Computed values

| Compound | Symmetry | Method | Result |
|---|---|---|---|
| ordered Hg₀.₅Zn₀.₅S₀.₅Se₀.₅ | P3m1, No. 156 | PET-MAD-S 1.6 (machine-learned potential) | volume of the unit cell (4 atoms) 97.23 Å³ |
| NbNF | P4/mmm | r²SCAN | volume of the unit cell (Z = 1) 36.36 Å³ |
| Ba₄SnCl₁₀ | I4/m, No. 87 | PET-MAD-S 1.6 (machine-learned potential) | volume of the unit cell (Z = 2) 950.9 Å³; volume per atom 31.70 Å³ |
| K₂Au₂TiSe₄ | C222, No. 21 | SevenNet-l3i5+D3(BJ) (machine-learned potential) | volume of the unit cell (18 atoms) 471.0 Å³ |
| YAg | Pm3̄m, No. 221 | LDA | volume of the unit cell 44.47 Å³; number of atoms in the cell 2 |
| TaW₇ | C2/m, No. 12 | GFN1-xTB (tight binding) | volume of the unit cell 267.1 Å³; number of formula units Z 2 |
| ordered Cd₀.₂₅Zn₀.₇₅S₀.₅Te₀.₅ | Cmm2, No. 35 | PBEsol | volume of the unit cell (16 atoms) 395.9 Å³; volume per atom 24.74 Å³ |
| K2CoO3 | P21/m | r²SCAN | volume of the unit cell (Z = 4) 413.3 Å³ |
| Ta2PtPd4 | C2/m | MACE-MPA-0 (machine-learned potential) | volume of the unit cell 220.8 Å³; number of formula units Z 2 |
| Cu₂InBTe₂Se₂ | P1, No. 1 | r²SCAN | volume of the unit cell (8 atoms) 185.0 Å³ |
| Fe₂Co₂Al | R3̄m, No. 166 | r²SCAN | volume of the unit cell (hexagonal axes) 173.8 Å³; number of formula units Z 3 |
| GeSb₄STe₆ | P3̄m1, No. 164 | rev-vdW-DF2 | volume of the unit cell (12 atoms) 365.4 Å³ |
| tetragonal TlS | I4/mcm, No. 140 | r2SCAN+rVV10 | volume of the unit cell (Z = 8) 412.8 Å³ |
| Pd₃S | Cmcm, No. 63 | HSE06 | volume of the unit cell 250.4 Å³; number of atoms in the cell 16; volume per atom 15.65 Å³ |
| Fe₂MnSi | Fm3̄m, No. 225 | rev-vdW-DF2 | volume of the unit cell (Z = 4) 172.0 Å³; volume per atom 10.75 Å³ |
| L12 CrPt₃ | Pm3̄m, No. 221 | optB88-vdW | volume of the unit cell (Z = 1) 60.20 Å³ |